monoclinic Na₂PbMgO₄ (sodium lead magnesium oxide) (space group P2/m, No. 10) / PBEsol, with polar phonons by Feynman's polaron / effective mass of the large electron polaron: 0.385 m0
LiCaN (space group P42/mmc) / r2SCAN, with polar phonons by Feynman's polaron / effective mass of the large electron polaron: 0.362 m0
orthorhombic Be₂AlAsSe₂ (space group Imm2, No. 44) / r2SCAN+rVV10 / effective mass of the large electron polaron: 0.373 m0 / dimensionless Fröhlich parameter α (electrons): 0.37 / binding energy of the large electron polaron: 21.5 meV
tetragonal AlTaO₄ (aluminum tantalum oxide) (space group I4₁md, No. 109) / r2SCAN, with polar phonons by Feynman's polaron / effective mass of the large electron polaron: 2.639 m0 / large-polaron mass m_pol (holes): 3.787 m0
LiSrP (space group Pnma) / r2SCAN+rVV10, with polar phonons by Feynman's polaron / effective mass of the large electron polaron: 0.613 m0
tetragonal CuBr (copper bromide) (space group P4/nmm, No. 129) / r2SCAN, with polar phonons by Feynman's polaron / effective mass of the large electron polaron: 0.426 m0
kesterite Ag₂ZnGeS₄ (space group I4̄, No. 82) / r2SCAN / effective mass of the large electron polaron: 0.201 m0 / dimensionless Fröhlich parameter α (electrons): 0.40 / binding energy of the large electron polaron: 14.0 meV / mean longitudinal optical phonon energy ħω_LO: 35 meV
monoclinic Be₂BrF₃ (space group C2, No. 5) / r2SCAN / effective mass of the large electron polaron: 0.750 m0 / dimensionless Fröhlich parameter α (electrons): 1.99 / binding energy of the large electron polaron: 166.1 meV / dimensionless Fröhlich parameter α (holes): 6.47 / mean longitudinal optical phonon energy ħω_LO: 81 meV / high-frequency dielectric constant ε∞ used in the polaron model: 2.14